First-principles data

## Sc2AlGaW2O12 (space group P-3)
r2SCAN results
volume of the conventional unit cell: 190.6 Å³
number of atoms in the cell: 18

## Sn3Si5 (space group R3m)
MS-PBEl results
unit cell volume (hexagonal axes): 614.5 Å³
number of atoms in the cell: 24

## BaYLiSe3 (space group P21/m)
HSE06 results
volume of the conventional unit cell (Z = 2): 331.9 Å³

## LuZr4 (space group I4/m)
HSE06 results
conventional cell volume: 244.4 Å³
number of atoms in the cell: 10
volume per atom: 24.44 Å³

## LaPtPO (space group C2/c)
r2SCAN+rVV10 results
unit-cell volume: 556.5 Å³
number of atoms in the cell: 32

## Hf4NbWAl6 (space group C2/m)
PBEsol results
cell volume V (Z = 2): 416.4 Å³

## GaNbF6 (space group Fm-3m)
vdW-DF results
cell volume (Z = 4): 746.6 Å³

## Cu2CrS4 (space group P-42m)
rVV10 results
cell volume V (7 atoms): 143.3 Å³